Calculated properties

When tetragonal AgHfY2 (space group P4/mmm) is calculated with r²SCAN, the reflectance (450 nm) is 47 %, the reflectance (550 nm) is 58 %, the reflectance (633 nm) is 63 % and the reflectance (650 nm) is 63 %. When BaRhPdSb2 (space group P4/nmm) is calculated with r²SCAN, the reflectance (450 nm) is 27 %, the reflectance (550 nm) is 41 %, the reflectance (633 nm) is 50 % and the reflectance (650 nm) is 55 %.